Simulation summary

DFT (LDA) run on ZnS (I-4m2), P substituting for S, under -1% of biaxial strain in the (001) plane, 12.5% P finished: calculated largest spacing between adjacent energy levels near the Fermi level = 1.608 eV, calculated occupied-unoccupied gap = 0.000 eV; vs expt.: undoped ZnS (β, F-43m): band gap 3.54 eV (300 K)
r²SCANh run on Lu2Hf4O11 (Cm), no spin finished: calculated smallest direct band-gap energy Eg,dir = 6.00 eV, mass per unit volume = 10.28 g/cm^3